DFT results

Nb4CN3 (Pm) was studied in rVV10, where its cell volume V (Z = 1) equals 100.3 Å³.